Li₂TlVSe₄ (#121); r²SCAN+rVV10; average partial charge on lithium by Bader partitioning 0.90 e; average partial charge on thallium by Bader partitioning 0.60 e; average partial charge on vanadium by Bader partitioning 1.47 e; average partial charge on selenium by Bader partitioning -0.96 e
Rb₃Mg₂H₇ (#139); r²SCAN; average partial charge on rubidium by Bader partitioning 0.77 e; average partial charge on magnesium by Bader partitioning 1.65 e; average partial charge on hydrogen by Bader partitioning -0.80 e
Mg3Zr2 (R-3m); r²SCAN; average partial charge on magnesium by Bader partitioning 0.30 e; average partial charge on zirconium by Bader partitioning -0.44 e
Ti2Mn4Ga3C3 (C2/c); r²SCAN; average partial charge on titanium by Bader partitioning 1.54 e; average partial charge on manganese by Bader partitioning 0.79 e; average partial charge on gallium by Bader partitioning -0.51 e; average partial charge on carbon by Bader partitioning -1.58 e